First-principles data

| crystal | space group | functional | calculated band gap [eV] |
|---|---|---|---|
| RuFe$_{2}$Te$_{3}$Se$_{3}$ | Pmn2$_{1}$ | r2SCAN+rVV10 | 0.62 |